First-principles data

Formula & Symmetry & Case & Theory & Remark & Result & expt. \\
\hline
La₃As₂Se & No. 164 & - & r2SCAN+rVV10 & - & plasma frequency 3.54 eV; rms Fermi velocity 6.74 ×10⁵ m/s; resistivity times mean free path 27.1 ×10⁻¹⁶ Ω m²; lowest plasma frequency 3.16 eV; highest plasma frequency 3.71 eV; resistivity times mean free path along best axis 24.9 ×10⁻¹⁶ Ω m² & - \\
SrBaHfVO₆ & No. 216 & no spin & LDA & - & density of states within about 0.4 eV of the Fermi level 0.388 states/eV per atom & - \\
In4GaP2Sb3 & R3m & +0.8% biaxial strain in the (0001) plane & r²SCAN & - & energy relative to the unstrained cell 1.313 meV/atom; mean in-plane stress, positive in tension 0.865 GPa & - \\
Ba₂MoO₅ & No. 99 & - & r²SCAN & - & volume 17.8 Å³ per atom & - \\
C₄H₁₅NO₁₂Si₅ & No. 4 & - & r2SCAN+rVV10 & - & electron mass (at 4° from the normal to the bc plane) 0.55 m_e; electron mass (along b) 0.57 m_e; electron mass (at 4° from c) 0.59 m_e & - \\
TiCoIr₆ & No. 123 & - & r²SCAN & - & largest spin moment within a sphere 2.20 μB & - \\
CuAl₅Se₈ & No. 216 & - & r²SCAN & - & mean on site force constant (Cu) 70 N/m; mean on site force constant (Al) 125 N/m; mean on site force constant (Se) 138 N/m & - \\
Nb5V3S20 & Cm & - & r2SCAN+rVV10 & - & barrier to sliding 3.86 meV/Å²; barrier to sliding, at the harder gap if there are two 3.86 meV/Å² & - \\
La₃NSe₃ & No. 62 & - & HSE06 & - & computed band gap 1.86 eV & - \\
TaMnRuGa & No. 216 & - & r²SCAN & - & colour CIELAB (L*) 76; colour CIELAB (a*) -3; colour CIELAB (b*) 5; colour CIELAB (C*) 6 & - \\
Cu₂CoCrO₄ & No. 12 & +2.4% biaxial strain in the (001) plane & r²SCAN & doubtful: the run may have ended in a false, metastable or unconverged electronic or spin state & net moment 0.25 μB per atom & - \\
YZrTi & Pmmn & - & r²SCAN & - & mean Bader charge (Y) 0.91 e; mean Bader charge (Zr) -1.17 e; mean Bader charge (Ti) 0.26 e & - \\
C7H9ClO3 & P21 & - & r2SCAN+rVV10 & - & energy above hull 236 meV/atom; cohesive energy 4.61 eV/atom; density 1.54 g/cm³ & - \\
Y₆AlSn & No. 123 & - & r²SCAN & - & density 5.077 g/cm³; mean distance to the nearest neighbour 3.378 Å; lattice constant a 4.805 Å; lattice constant c 9.620 Å; mean distance from the Y site to its 12 nearest neighbours 3.399 Å & - \\
Hf2WSi2 & P4/mbm & - & r²SCAN & - & density 12.01 g/cm³; energy above competing phases -8 meV/atom; cohesive energy 6.75 eV/atom; states at Fermi level 0.25 per eV per atom & - \\
MgF₂ & No. 10 & - & r2SCAN+rVV10 & - & shear modulus 35 GPa; Young's modulus 87 GPa & MgF2 (P42/mnm): Young's modulus 114 GPa (298 K, Irtran 1); MgF2 (rutile, P42/mnm): shear modulus 55.06 GPa (polycrystal, 298 K, ultrasonic pulse) \\